Calculated properties

CuRu2Li (space group #164)
functional: r²SCAN+rVV10
density: 8.36 g/cm³
energy above competing phases: 113 meV/atom
cohesive energy: 4.67 eV/atom
states at Fermi level: 0.75 per eV per atom

Mn2Se3 (space group #148)
functional: DFT (PBEsol)
density: 6.541 g/cm³
mean distance to the nearest neighbour: 2.440 Å
lattice constant a: 6.106 Å
lattice constant c: 16.36 Å
mean distance from the Se site to its 4 nearest neighbours: 2.441 Å